Bi2NiPtO6 (space group R3) by r²SCAN+U => effective mass of electrons 0.68 m₀
BaSbH (space group P1), (010) plane strained biaxially by +3%, remaining dimensions unchanged by DFT (PBEsol) (remark: doubtful) => effective mass of electrons 0.22 m₀
rhombohedral antimony(III) iodide by r²SCAN+rVV10 => effective mass of electrons 1.00 m₀
InHfF5 (space group P2_1/c) by DFT (r2SCAN) => effective mass of electrons 1.80 m₀
Ge4SeS3 (space group P-1) by r²SCAN+rVV10 => effective mass of electrons 0.36 m₀
Ba2MgS3 (space group Immm) by DFT (PBEsol) => effective mass of electrons 0.43 m₀
CaVSbO6 (space group P-31c) by DFT (r2SCAN) => effective mass of electrons 1.40 m₀
C4H3BrN2 (space group P2_1/c), 3 GPa by r²SCAN+D3(BJ) => effective mass of electrons 2.99 m₀
K2PCl5 (space group I4mm) by r²SCAN+rVV10 => effective mass of electrons 0.69 m₀
ScSnSbTe4 (space group R3m) by DFT (LDA) => effective mass of electrons 0.20 m₀
CePdCl6 (space group P-1) by r²SCAN+rVV10 => effective mass of electrons 6.70 m₀
Ac2GeI2 (space group P-3m1) by r²SCAN+rVV10 => effective mass of electrons 0.41 m₀